DFT results

r2SCAN+rVV10 predicts that NiCoMnTe3 in P21/m has a net magnetic moment μ of 0.0 μ_B/atom.

r2SCAN+rVV10 predicts that CaCu2SnGeTe4 in R3m has a net magnetic moment μ of 0.0 μ_B/atom.

HSE06 predicts that Hf2TiCrN4 in P2/m has a net magnetic moment μ of 0.2 μ_B/atom.

r2SCAN+U predicts that Ba2AcNpO6 in P21/c has a net magnetic moment μ of 0.0 μ_B/atom.

r2SCAN predicts that TlCdF3 in Pm-3m has a net magnetic moment μ of 0.0 μ_B/atom.

PBEsol predicts that CrCu7 in Fm-3m has a net magnetic moment μ of 0.5 μ_B/atom.

r2SCAN gives Na2Cu2PuSe4 in C2/m a net magnetic moment μ of 0.0 μ_B/atom.

HSE06+D3 predicts that CdAs2 in I4122 has a net magnetic moment μ of 0.0 μ_B/atom.

r2SCAN+rVV10 predicts that Sc2InTe in P63/mmc has a net magnetic moment μ of 0.0 μ_B/atom.

r2SCAN+U predicts that BaAmVO4 in I4mm has a net magnetic moment μ of 1.1 μ_B/atom.

r2SCAN predicts that Th2Sc in I4/mmm has a net magnetic moment μ of 0.0 μ_B/atom.

SOGGA predicts that Cu2MoBr6 in R-3 has a net magnetic moment μ of 0.2 μ_B/atom.